DFT results

Formula; Symmetry; Method; Remark; B/G ratio; Longitudinal sound velocity [km/s]; Transverse speed of sound [km/s]; Debye sound velocity vD [km/s]; Debye temperature [K]; Minimum lattice thermal conductivity κ_min [W m⁻¹ K⁻¹]
Ca2AgCuF8; P-1; r2SCAN meta-GGA; -; 2.00; 5.04; 2.76; 3.08; 387; 1.0
Ca4In2Al; R-3m; r2SCAN meta-GGA; metallic, and in good metals electrons carry most of the heat; 1.52; 4.26; 2.52; 2.79; 265; 0.53